Ca2FeRhO6 [P-1, No. 2] by r²SCAN+U => computed energy gap for the semiconducting spin direction 1.71 eV